orthorhombic La₆MgCu₂ (Immm) by r2SCAN meta-GGA => mean Bader basin volume (La) 32.7 Å³, mean Bader basin volume (Mg) 32.5 Å³, mean Bader basin volume (Cu) 26.5 Å³
tetragonal CaMg₂MnS₄ (I4/mmm) by r2SCAN meta-GGA => mean Bader basin volume (Ca) 12.0 Å³, mean Bader basin volume (Mg) 6.0 Å³, mean Bader basin volume (Mn) 11.8 Å³, mean Bader basin volume (S) 29.1 Å³
YAu2Ga2 (I4/mmm) by r2SCAN meta-GGA => mean Bader basin volume (Y) 16.0 Å³, mean Bader basin volume (Au) 25.7 Å³, mean Bader basin volume (Ga) 15.5 Å³
triclinic KAg₂RuBr₈ (P-1) by r2SCAN+rVV10 => mean Bader basin volume (K) 20.4 Å³, mean Bader basin volume (Ag) 19.8 Å³, mean Bader basin volume (Ru) 14.1 Å³, mean Bader basin volume (Br) 32.7 Å³
Ba3Ca2Au4 (C2/m) by r2SCAN meta-GGA => mean Bader basin volume (Ba) 31.1 Å³, mean Bader basin volume (Ca) 17.4 Å³, mean Bader basin volume (Au) 41.9 Å³
cubic NiCuP (F-43m) by r2SCAN meta-GGA => mean Bader basin volume (Ni) 11.5 Å³, mean Bader basin volume (Cu) 11.1 Å³, mean Bader basin volume (P) 14.9 Å³
α-LiUO₂(PO₄) (P-1) by r2SCAN meta-GGA => mean Bader basin volume (Li) 3.3 Å³, mean Bader basin volume (U) 14.9 Å³, mean Bader basin volume (P) 2.8 Å³, mean Bader basin volume (O) 16.0 Å³
hexagonal LaY₃Se₄ (P6₃/mmc) by r2SCAN+rVV10 => mean Bader basin volume (La) 25.5 Å³, mean Bader basin volume (Y) 16.0 Å³, mean Bader basin volume (Se) 31.1 Å³
orthorhombic MgIrCuZn (Pmmm) by r2SCAN meta-GGA => mean Bader basin volume (Mg) 5.0 Å³, mean Bader basin volume (Ir) 22.6 Å³, mean Bader basin volume (Cu) 14.3 Å³, mean Bader basin volume (Zn) 13.1 Å³
hexagonal Mn₄Sb₃Te (P-6m2) by r2SCAN meta-GGA => mean Bader basin volume (Mn) 13.8 Å³, mean Bader basin volume (Sb) 30.4 Å³, mean Bader basin volume (Te) 34.1 Å³
tetragonal CrTiWO₆ (P4₂nm) by r2SCAN+U => mean Bader basin volume (Cr) 7.7 Å³, mean Bader basin volume (Ti) 6.9 Å³, mean Bader basin volume (W) 9.7 Å³, mean Bader basin volume (O) 11.9 Å³
rhombohedral AlP₃ (R-3m) by r2SCAN meta-GGA => mean Bader basin volume (Al) 6.8 Å³, mean Bader basin volume (P) 20.6 Å³
tetragonal Ba₂MnNbO₆ (I4/mmm) by r2SCAN+U => mean Bader basin volume (Ba) 21.1 Å³, mean Bader basin volume (Mn) 8.1 Å³, mean Bader basin volume (Nb) 8.8 Å³, mean Bader basin volume (O) 12.6 Å³
Rb3Au7 (Cmmm) by r2SCAN meta-GGA => mean Bader basin volume (Rb) 27.6 Å³, mean Bader basin volume (Au) 27.5 Å³
Sc3PtGa2Al3 (P-62m) by r2SCAN meta-GGA => mean Bader basin volume (Sc) 11.7 Å³, mean Bader basin volume (Pt) 36.0 Å³, mean Bader basin volume (Ga) 29.0 Å³, mean Bader basin volume (Al) 9.8 Å³
tetragonal SrAu₂Zn₆ (P4/mmm) by r2SCAN meta-GGA => mean Bader basin volume (Sr) 18.4 Å³, mean Bader basin volume (Au) 26.5 Å³, mean Bader basin volume (Zn) 15.2 Å³
monoclinic C₉H₁₄N₂O₇ (P2₁) by r2SCAN+rVV10 => mean Bader basin volume (C) 7.3 Å³, mean Bader basin volume (H) 3.8 Å³, mean Bader basin volume (O) 16.6 Å³, mean Bader basin volume (N) 15.6 Å³
tetragonal SrLa₂Ni₂ (P4/mbm) by r2SCAN meta-GGA => mean Bader basin volume (Sr) 25.0 Å³, mean Bader basin volume (La) 27.7 Å³, mean Bader basin volume (Ni) 26.2 Å³
cubic YbNi₄Tl (F-43m) by r2SCAN meta-GGA => mean Bader basin volume (Yb) 13.7 Å³, mean Bader basin volume (Ni) 13.0 Å³, mean Bader basin volume (Tl) 19.6 Å³
rhombohedral AlNpO₃ (R-3c) by r2SCAN+U => mean Bader basin volume (Al) 3.0 Å³, mean Bader basin volume (Np) 16.8 Å³, mean Bader basin volume (O) 11.1 Å³
monoclinic C₄S₆ (P2₁/c) by r2SCAN+rVV10 => mean Bader basin volume (C) 10.7 Å³, mean Bader basin volume (S) 24.5 Å³
orthorhombic La₂IrGe₃ (Pmm2) by r2SCAN meta-GGA => mean Bader basin volume (La) 22.3 Å³, mean Bader basin volume (Ir) 26.3 Å³, mean Bader basin volume (Ge) 22.7 Å³
monoclinic C₁₂H₈N₄NiO₂ (P2₁/c) by r2SCAN+rVV10 => mean Bader basin volume (Ni) 9.3 Å³, mean Bader basin volume (C) 9.8 Å³, mean Bader basin volume (O) 14.5 Å³, mean Bader basin volume (N) 12.6 Å³, mean Bader basin volume (H) 6.5 Å³
C9H3Cl3N4O5 (P21) by r2SCAN+rVV10 => mean Bader basin volume (C) 8.8 Å³, mean Bader basin volume (H) 5.3 Å³, mean Bader basin volume (O) 15.8 Å³, mean Bader basin volume (N) 11.1 Å³, mean Bader basin volume (Cl) 27.2 Å³
monoclinic Cs₃Rb₂NpS₆ (C2/m) by r2SCAN+rVV10 => mean Bader basin volume (Cs) 39.6 Å³, mean Bader basin volume (Rb) 28.2 Å³, mean Bader basin volume (Np) 16.8 Å³, mean Bader basin volume (S) 35.0 Å³
orthorhombic CrNi₅Pt₂ (Pbam) by r2SCAN meta-GGA => mean Bader basin volume (Cr) 9.5 Å³, mean Bader basin volume (Ni) 10.6 Å³, mean Bader basin volume (Pt) 17.2 Å³
orthorhombic Rb₃LuP₂ (Ibam) by r2SCAN+rVV10 => mean Bader basin volume (Rb) 32.2 Å³, mean Bader basin volume (Lu) 17.1 Å³, mean Bader basin volume (P) 48.4 Å³
triclinic Tl₂Ag₅F₁₂ (P-1) by r2SCAN meta-GGA => mean Bader basin volume (Tl) 14.7 Å³, mean Bader basin volume (Ag) 17.7 Å³, mean Bader basin volume (F) 13.6 Å³
rhombohedral BaCr₃(BO₃)₄ (R32) by r2SCAN+U => mean Bader basin volume (Ba) 20.5 Å³, mean Bader basin volume (Cr) 7.6 Å³, mean Bader basin volume (B) 1.5 Å³, mean Bader basin volume (O) 12.9 Å³
monoclinic LiUI₄ (C2/m) by r2SCAN+rVV10 => mean Bader basin volume (Li) 4.3 Å³, mean Bader basin volume (U) 23.8 Å³, mean Bader basin volume (I) 50.8 Å³
orthorhombic La₆SnAs₄ (Cmcm) by r2SCAN+rVV10 => mean Bader basin volume (La) 25.9 Å³, mean Bader basin volume (Sn) 49.2 Å³, mean Bader basin volume (As) 35.7 Å³
Hf3Co (Imm2) by r2SCAN meta-GGA => mean Bader basin volume (Hf) 19.0 Å³, mean Bader basin volume (Co) 20.0 Å³